crystal; space group; case; method; remark; result
SrCaTeSe; R3m; interstitial H; r²SCAN+rVV10 with HSE06 band edges; -; "(+1/-1) CTL above the VBM 1.02 eV; (+1/-1) CTL below the CBM 1.39 eV"
Fe4CoNi7; P-1, no. 2; -; DFT-LDA; -; "D(E) averaged from about 0.4 eV below to about 0.4 eV above EF 1.051 states/eV per atom; near-EF spin polarization -55.71 %; maximum local spin moment 2.611 Bohr magnetons"
NbNiIrGa; I-4m2, no. 119; -; r2SCAN meta-GGA; -; E_form -0.5 eV/atom
VCrInC; P-3m1, no. 164; -; r2SCAN meta-GGA; -; magnetization M 0.0 μ_B/atom
Na2LiRhH6; P-3m1, no. 164; (0001)-plane biaxial strain: -0.8%; HSE06+BSE; -; "energy of the lowest optically active exciton 3.611 eV; BSE refractive index at 589 nm 2.073"
ZrCoB4; Pbam, no. 55; -; r2SCAN meta-GGA; -; "absorptive part of the interband relative permittivity at 0.5 eV 66; absorptive part of the interband relative permittivity at 0.75 eV 50; absorptive part of the interband relative permittivity at 1 eV 33; absorptive part of the interband relative permittivity at 1.25 eV 25; absorptive part of the interband relative permittivity at 1.5 eV 22; absorptive part of the interband relative permittivity at 2 eV 16"
Ba2Ag2NpS5; C2/m, no. 12; -; r²SCAN+rVV10; without LO-TO splitting; maximum zone-center phonon frequency (no LO-TO splitting) 310 cm⁻¹
melt-quenched amorphous O0.7143Ta0.2857; -; carbon interstitial defect (C_i); HSE06 hybrid DFT; "this method failed its lab check; a learned potential made the glass"; "σ of ε(+4/+3) − E_VBM over sites 0.28 eV; σ of ε(+3/+2) − E_VBM over sites 0.39 eV; σ of ε(+2/+1) − E_VBM over sites 0.33 eV; σ of ε(-1/-2) − E_VBM over sites 0.30 eV; σ of ε(-2/-3) − E_VBM over sites 0.41 eV; σ of ε(-3/-4) − E_VBM over sites 0.55 eV"